Within r2SCAN, KNa2LiH4 [Cmcm, no. 63] is found to have an average Bader charge of K of 0.79 e, an average Bader charge of Na of 0.83 e, an average Bader charge of Li of 0.86 e and an average Bader charge of H of -0.83 e.

Ba2BiSbS5 [Cmc21, no. 36] was studied in r2SCAN+rVV10, where its average Bader charge of Ba equals 1.50 e, its average Bader charge of Bi equals 1.33 e, its average Bader charge of Sb equals 1.19 e and its average Bader charge of S equals -1.10 e.